First-principles data

With r2SCAN meta-GGA, we obtain for BaIn2P2 (R-3m) a unit cell volume (hexagonal axes) of 421.8 Å³ and a number of formula units Z of 3.